Computed values

Within r2SCAN with HSE06 band edges, an Al antisite on the B site in Al7BN8 (Cm) (optimal growth conditions for forming the defect) (remark: further charges may be stable; Its formation energy is below zero at every Fermi level, so either the crystal takes up this defect in bulk, or a competing phase that would limit it isn't listed) is found to have a defect formation energy ΔHD,q (q = 0, EF = EV) of -2.35 eV.
Zr vacancy in ZrGeO4 (I41/a) (in the growth that favours it most) was studied in r2SCAN with HSE06 band edges (remark: further charges may be stable), where its defect formation energy ΔHD,q (q = +3, EF = EV) equals 4.74 eV, its defect formation energy ΔHD,q (q = +2, EF = EV) equals 5.80 eV, its defect formation energy ΔHD,q (q = +1, EF = EV) equals 6.82 eV, its defect formation energy ΔHD,q (q = 0, EF = EV) equals 8.14 eV, its defect formation energy ΔHD,q (q = -1, EF = EV) equals 10.43 eV and its defect formation energy ΔHD,q (q = -2, EF = EV) equals 12.04 eV.
Interstitial H in Ca4P6O19 (P-1) (optimal growth conditions for forming the defect) was studied in r2SCAN with HSE06 band edges, where its defect formation energy ΔHD,q (q = +1, EF = EV) equals -2.40 eV and its defect formation energy ΔHD,q (q = -1, EF = EV) equals 6.17 eV.
Within r2SCAN with HSE06 band edges, substitutional Li on the Mg site in MgGa2GeN4 (I-42m) (optimal growth conditions for forming the defect) (remark: further charges may be stable) is found to have a defect formation energy ΔHD,q (q = 0, EF = EV) of 2.58 eV and a defect formation energy ΔHD,q (q = -1, EF = EV) of 3.48 eV.
Within r2SCAN with HSE06 band edges, substitutional Sn on the Sb site in CoSbS3 (Pnma) (optimal growth conditions for forming the defect) is found to have a defect formation energy ΔHD,q (q = 0, EF = EV) of 1.02 eV and a defect formation energy ΔHD,q (q = -1, EF = EV) of 1.03 eV.
Tb on In's site in In6MoO12 (R-3) (in the growth that favours it most) was studied in r2SCAN with HSE06 band edges (remark: further charges may be stable), where its defect formation energy ΔHD,q (q = 0, EF = EV) equals 0.65 eV.
Within r2SCAN with HSE06 band edges, interstitial H in Fe3Al2Si3 (P-1) (in the growth that favours it most) (remark: further charges may be stable) is found to have a defect formation energy ΔHD,q (q = +1, EF = EV) of 1.00 eV and a defect formation energy ΔHD,q (q = 0, EF = EV) of 1.45 eV.
Within r2SCAN+rVV10 with HSE06 band edges, Hg vacancy in Hg2BeTe3 (Cmc21) (in the growth that favours it most) is found to have a defect formation energy ΔHD,q (q = 0, EF = EV) of 1.50 eV, a defect formation energy ΔHD,q (q = -1, EF = EV) of 1.52 eV and a defect formation energy ΔHD,q (q = -2, EF = EV) of 1.60 eV.